DFT results

1. MnPtTeO6 [P-31c]: r2SCAN+U net magnetic moment 0.00 μB per formula unit
2. Co2In3 [P-3m1]: DFT (r2SCAN) (remark: another spin order may be lower) net magnetic moment 2.21 μB per formula unit
3. Bi2RuFeO6 [Pmm2]: DFT (LDA) (remark: doubtful; another spin order may be lower) net magnetic moment 3.36 μB per formula unit
4. RbAu4In6 [P-6m2]: DFT (r2SCAN) net magnetic moment 0.00 μB per formula unit